When hexagonal Nb4Co3 (space group P6/mmm) is calculated with LDA, the conventional cell volume is 96.93 Å³ and the number of formula units Z is 1.
We ran PET-OMat-S (machine-learned potential) on tetragonal Hf3Nb3CN5 (space group P4mm) and found that its unit-cell volume (Z = 1) is 138.1 Å³ and its volume per atom is 11.51 Å³.
When Sr3SnSe (space group Pm-3m) is calculated with GAM, the cell volume V is 207.8 Å³, the number of atoms in the cell is 5 and the volume per atom is 41.56 Å³.
When PtNiSi2 (space group Pmn21) is calculated with PET-OMat-S (machine-learned potential), the unit cell volume is 110.6 Å³ and the number of formula units Z is 2.
We ran r2SCAN on orthorhombic VCr14Mn (space group Cmmm) and found that its cell volume V (32 atoms) is 417.0 Å³ and its volume per atom is 13.03 Å³.
When rhombohedral AgNi8In3 (space group R3m) is calculated with PET-OMAD-S (machine-learned potential), the unit cell volume (hexagonal axes) is 471.9 Å³ and the number of atoms in the cell is 36.
When rhombohedral NiTi2NbN5 (space group R3m) is calculated with r2SCAN, the volume of the unit cell (hexagonal axes, 27 atoms) is 286.7 Å³.
We ran r2SCAN on trigonal RbLu2AsS2 (space group P-3m1) and found that its cell volume V is 150.8 Å³ and its number of atoms in the cell is 6.
We ran MACE-MPA-0 (machine-learned potential) on hexagonal BaPdO3 (space group P63mc) and found that its cell volume V (10 atoms) is 159.1 Å³.
When hexagonal InGaSe3 (space group P61) is calculated with r2SCAN, the unit cell volume is 819.9 Å³ and the number of atoms in the cell is 30.
When perovskite strontium tantalum oxynitride (space group I4/mcm) is calculated with HSE06, the unit-cell volume is 257.6 Å³, the number of atoms in the cell is 20 and the volume per atom is 12.88 Å³.
We ran PBEsol on quartz-type germanium dioxide and found that its cell volume is 123.2 Å³ and its number of atoms in the cell is 9.
We ran r2SCAN on monoclinic YTi5N4 (space group C2/m) and found that its volume of the conventional unit cell is 248.0 Å³ and its number of atoms in the cell is 20.
When Zn2HfSnO6 (space group R3) is calculated with MACE-MPA-0 (machine-learned potential), the unit cell volume (hexagonal axes, Z = 3) is 357.4 Å³.
We ran r²SCAN+D3(BJ)-ATM on rhombohedral ordered ZnSe0.2Te0.8 (space group R3m) and found that its cell volume V (hexagonal axes) is 810.5 Å³, its number of atoms in the cell is 30 and its volume per atom is 27.02 Å³.
When orthorhombic FeIrO4 (space group Cmmm) is calculated with r2SCAN, the conventional cell volume is 125.9 Å³ and the number of formula units Z is 2.
When orthorhombic HfTa2CN2 (space group Immm) is calculated with optB88-vdW, the unit-cell volume (12 atoms) is 135.8 Å³.
We ran r2SCAN on monoclinic Ti2WSi3Ge3 (space group C2) and found that its unit cell volume is 262.4 Å³ and its number of atoms in the cell is 18.
When tetragonal OsReO6 (space group P4/mmm) is calculated with r2SCAN, the unit cell volume is 104.5 Å³ and the number of atoms in the cell is 8.
When SnB2TiSe6 (space group R-3) is calculated with r2SCAN, the unit cell volume (hexagonal axes, 30 atoms) is 703.5 Å³.
We ran r²SCAN+D3(BJ) on monoclinic InNbS3 (space group P21/m) and found that its unit-cell volume (Z = 2) is 195.7 Å³.
We ran r2SCAN on rhombohedral GaAlNP (space group R3m) and found that its unit cell volume (hexagonal axes, Z = 3) is 186.1 Å³.
When K5Pt2H2S4O12ICl4 (space group Cm) is calculated with r2SCAN, the unit cell volume (Z = 2) is 1192 Å³ and the volume per atom is 19.86 Å³.
When cubic CaGeS2 (space group Fd-3m) is calculated with r2SCAN, the volume of the unit cell (64 atoms) is 1396 Å³.